Calculated properties

| Compound | Symmetry | System | Theory | Remark | Result |
|---|---|---|---|---|---|
| CsCuAlF6 | Pnma | - | r2SCAN meta-GGA | - | minimum Al–F interatomic distance 1.79 Å; minimum Cu–F interatomic distance 1.89 Å; minimum Cs–F interatomic distance 3.05 Å |
| ordered CaRh2Sb0.5As1.5 | P-4m2 | - | r2SCAN meta-GGA | - | average Bader volume per Ca atom 13.6 Å3; average Bader volume per Rh atom 20.1 Å3; average Bader volume per Sb atom 20.7 Å3; average Bader volume per As atom 19.4 Å3 |
| NaAlTiO4 | Pmc21 | - | r2SCANh | - | theoretical bandgap energy 3.64 eV |
| CrFeIr2 | Pmm2 | - | r2SCAN meta-GGA | - | C11 363 GPa; C12 113 GPa; C13 150 GPa; C22 452 GPa; C23 130 GPa; C33 409 GPa |
| NbMo2S4Se2 | P3m1 | - | BEEF-vdW | - | mean atomic volume 21.2 Å³ per atom |
| Y2Rh3Ge | R-3m | - | HSE06 hybrid DFT | - | near-Fermi-level density of states (DOS, window half-width ≈ 0.4 eV) 0.402 states/eV per atom |
| LiHgIn3Sb4 | P-43m | - | r2SCAN+rVV10 | - | net magnetic moment μ 0.00 μB per atom |
| SrRh2Al3 | Cmcm | - | r2SCAN meta-GGA | - | bulk elastic modulus 100 GPa |
| HfSnPtS6 | P3m1 | - | r2SCAN meta-GGA | - | theoretical minimum direct band gap 1.713 eV |
| BaCu | P63/mmc | - | r2SCAN meta-GGA | - | temperature coefficient of resistivity at 300 K 0.34 % per K; electrical resistivity at 77 K 6.8 uOhm cm; lowest 8 nm nanowire resistivity among the three axes at 300 K 50 uOhm cm; current-weighted carrier mean free path ℓ (300 K) 11 nm; Drude relaxation time at 300 K 21 fs; electron thermal conductivity ke at 300 K (WF law) 23 W/m-K |
| Ta3Nb2Au | P4/mmm | - | r2SCAN meta-GGA | - | Fermi-level DOS projected onto Ta 5d orbitals (per eV per Ta atom) 0.84; Fermi-level DOS projected onto Nb 4d orbitals (per eV per Nb atom) 0.71; Fermi-level DOS projected onto Au 5d orbitals (per eV per Au atom) 0.18 |
| MnSnWO6 | P-31c | - | HSE06 hybrid DFT | - | theoretical direct gap Eg^dir 3.00 eV; theoretical band gap with SOC 2.83 eV |
| double perovskite Ba2ScTaO6 | Fm-3m | - | r2SCAN meta-GGA | - | highest O NQR frequency 0.100 MHz |
| La2SiO5 | P21/c | As incorporated on the Si sublattice (As_Si) | r2SCAN with HSE06 band edges | - | zero-phonon line (ZPL) for hole capture at q = -3 4.36 eV; reorganization energy for hole capture by the q = -3 defect 0.92 eV; average phonon energy ⟨ħω⟩ for hole trapping at a defect of charge -3 57 meV; lower bound to the Huang-Rhys S factor for hole capture at a centre in charge state -3 16.3; classical barrier for nonradiative hole capture in charge state -3 3.21 eV; luminescence peak if a centre of charge -3 captures a hole radiatively 3.44 eV |
| Cr2SiO4 | Fddd | - | vdW-DF2 | - | E_f -2.25 eV/atom |
| CaCuO2 | Cmmm | at a temperature of 300 K | r2SCAN meta-GGA | - | ω at 50% κph accumulation 108 1/cm; ω at 90% κph accumulation 303 1/cm |
| HfPd2 | I4/mmm | - | r2SCAN meta-GGA | - | density 12.87 g/cm^3; formation energy ΔEcp relative to the most competing phases 9 meV/atom; cohesive energy of the solid 5.67 eV/atom; DOS at the Fermi level 0.58 per eV per atom |
| Ba2SiS4 | Ama2 | - | HSE06 hybrid DFT | - | theoretical bandgap energy 4.11 eV |
| ThSe2Br2 | C2/m | - | r2SCAN+rVV10 | - | rate of change of the band gap with pressure -198 meV/GPa; theoretical hydrostatic deformation potential of the gap (dE_g/dlnV) 3.20 eV; theoretical hydrostatic deformation potential of the lowest direct gap (dE/d ln V) 2.87 eV; hydrostatic bulk modulus 16.1 GPa |
| ZrHf2SeS5 | Cm | - | HSE06+D3(BJ) | doubtful: it includes the strain energy of another functional's geometry | E_f -1.80 eV/atom |
| K3CeTb2S6 | C2/m | - | r2SCAN+rVV10 | - | mean atomic volume 26.4 Å³ per atom |
| RhIr2Pt6 | Fmmm | - | r2SCAN meta-GGA | - | worst-axis resistivity scaling figure of merit ρ0 × λ 5.87 ×10⁻¹⁶ Ω m²; spin polarization of the current -8 % |
| CH5PO3N2 | P-1 | - | r2SCAN+rVV10 | - | bulk elastic modulus 26 GPa |
| Bi3Te4 | R-3m | - | r2SCAN+rVV10 | - | E_exf 20.7 meV/Å²; E_exf (no vdW term) 5.3 meV/Å² |
| Ta3Cu | P4/mmm | - | EAM (force field) | - | lowest Γ-point phonon frequency excluding acoustic modes (imaginary reported as negative) 100.4 1/cm |
| CoPt(101) (P4/mmm)/SnSe(100) (Pnma) | - | - | r2SCAN+rVV10 | - | shortest interatomic distance across the interface 2.62 Å; potential step due to the interface dipole 1.18 eV |
| LaNiAl | C2/m | - | HSE06 hybrid DFT | - | lowest Γ-point phonon frequency excluding acoustic modes (imaginary reported as negative) 80.86 1/cm |
| Ca2PdO4 | Pbam | Y incorporated on the Ca sublattice (Y_Ca), μi fixed by the host's decomposition phases | r2SCAN with HSE06 band edges | further charges may be stable | formation energy at the VBM for charge state +1 -1.08 eV; formation energy at the VBM for charge state 0 0.63 eV |
| P-3m1 HfS2(0001) on R-3c Al2O3(0001) | - | - | r2SCAN+rVV10 with HSE06 band edges | - | valence-band edge of the film above that of the substrate 0.520 eV; conduction-band edge of the film above that of the substrate -5.83 eV |
| ZnV2O6 | Amm2 | -1% (001) biaxial strain | r2SCAN meta-GGA | - | lowest Γ-point phonon frequency excluding acoustic modes (imaginary reported as negative) 45.88 1/cm; mean high-frequency relative permittivity 3.812; orientationally averaged refractive index in the long-wavelength limit 1.952 |
| HfNbZn6 | P4/mmm | - | r2SCAN meta-GGA | - | mean atomic volume 15.4 Å³ per atom |
| CuIn3P2Te2 | P-4m2 | - | HSE06 hybrid DFT | - | theoretical bandgap energy 0.81 eV |